Computed values

r2SCAN run on Gd-Ag-Zn-In compound Gd4Ag15ZnIn4 [R3m, rhombohedral] finished: formation energy = -0.24 eV per atom
r2SCAN run on calcium nickel selenide Ca2NiSe [Cmcm, orthorhombic] finished: formation energy = -1.14 eV per atom
PBE run on Sr3H2Br4 [P21/m] finished: formation energy = -1.61 eV per atom
r2SCAN run on Li-Bi compound Li3Bi [P6_3/mmc, hexagonal] finished: formation energy = -0.63 eV per atom [experiment: Li3Bi (Fm-3m): formation enthalpy = -234 kJ/mol, or -0.607 eV/atom]
r2SCAN run on ordered Zr0.5Ti0.5WN2 [I-4m2, tetragonal] finished: formation energy = -0.87 eV per atom
r2SCAN run on vanadium zirconium titanium nitride VZrTi2N4 [P4/mmm, tetragonal] finished: formation energy = -1.68 eV per atom
HSE06 run on barium copper gold arsenide Ba2CuAuAs2 [P-3m1, trigonal] finished: formation energy = -0.96 eV per atom
r²SCAN+rVV10 run on magnesium telluride MgTe [Pnnm, orthorhombic] finished: formation energy = -0.99 eV per atom [experiment: MgTe (phase not stated): formation enthalpy = -50 kcal/mol (298 K)]
r2SCAN run on cadmium uranium fluoride CdUF6 [P2_1/m, monoclinic] finished: formation energy = -3.46 eV per atom
rev-vdW-DF2 run on ordered NbS0.5Se0.5Te [P3m1, trigonal] finished: formation energy = -0.71 eV per atom
r²SCAN+rVV10 run on lanthanum iodide LaI2 [F-43m, cubic] finished: formation energy = -1.60 eV per atom
r2SCAN run on titanium manganese silicide TiMn2Si6 [C222, orthorhombic] finished: formation energy = -0.25 eV per atom
r2SCAN run on Ta-Ti-Ru compound TaTiRu2 [P4/mmm, tetragonal] finished: formation energy = -0.61 eV per atom
PBE run on Ni-Pd-Pt compound NiPdPt [P6_3mc, hexagonal] finished: formation energy = 0.02 eV per atom
PBE run on Sc-Be-Zn compound ScBeZn [Imma, orthorhombic] finished: formation energy = -0.19 eV per atom
PBE run on MgAu3 [I4/mmm] finished: formation energy = -0.41 eV per atom
PBEsol run on ZrNb2CN2 [I4/mmm, tetragonal] finished: formation energy = -1.14 eV per atom
r2SCAN run on zinc-blende GaAs [F-43m] finished: formation energy = -0.45 eV per atom [experiment: formation enthalpy = -71 kJ/mol, or -0.368 eV/atom (298 K)]
PBE run on europium tin nitride EuSnN2 [P3m1, trigonal] finished: formation energy = -0.33 eV per atom
r2SCAN run on Hf-Ti-Os compound HfTi2Os3 [P4/mmm, tetragonal] finished: formation energy = -0.77 eV per atom
r2SCAN run on RbKNiP2 [Cmcm] finished: formation energy = -0.59 eV per atom
r²SCAN+SOC run on Ti-Cu-Al compound Ti2CuAl [I4/mmm, tetragonal] (remark: doubtful: it includes the strain energy of another functional's geometry) finished: formation energy = -0.26 eV per atom
PBE run on La-Rh-Ga compound LaRh2Ga3 [Cmmm, orthorhombic] finished: formation energy = -0.68 eV per atom
PBEsol run on tantalum tungsten molybdenum carbide TaWMoC2 [R3m, rhombohedral] finished: formation energy = -0.17 eV per atom
r²SCAN+rVV10 run on palladium tin selenide PdSn17Se36 [P-3m1, trigonal] finished: formation energy = -0.44 eV per atom
LAK run on A15 V3Ge [Pm-3n, cubic] (remark: doubtful: it includes the strain energy of another functional's geometry) finished: formation energy = -0.32 eV per atom [experiment: formation enthalpy = -0.3659 eV/atom (cubic, 298 K)]
r²SCAN+U run on Rb3Cr4O12 [R3] finished: formation energy = -1.94 eV per atom
r²SCAN+rVV10 run on GaTeCl [P63mc] finished: formation energy = -0.84 eV per atom
PBE run on cubic antiperovskite Sr3PbN finished: formation energy = -0.59 eV per atom
r²SCAN+rVV10 run on lithium tin bromide Li2SnBr6 [R-3, rhombohedral] finished: formation energy = -1.22 eV per atom
r2SCAN run on ruthenium cobalt silicide RuCoSi2 [P2_1, monoclinic] (remark: doubtful: it includes the strain energy of another functional's geometry) finished: formation energy = -0.56 eV per atom
rSCAN run on RbNa3 [Fm-3m] (remark: doubtful: it includes the strain energy of another functional's geometry) finished: formation energy = 0.06 eV per atom